rhombohedral Au₂Nb₃Ti₃ (R32)
functional: PBEsol+DMFT
γ: 10.208 mJ/(mol K²)

orthorhombic RbBF₄ (Pnma)
functional: r2SCAN meta-GGA
heat capacity at 50 K and constant volume: 46.8 J/(mol K)
heat capacity at 100 K and constant volume: 69.0 J/(mol K)
heat capacity at 200 K and constant volume: 92.4 J/(mol K)
heat capacity at 298 K and constant volume: 108.6 J/(mol K)
heat capacity at 600 K and constant volume: 133.2 J/(mol K)
heat capacity at 1000 K and constant volume: 142.8 J/(mol K)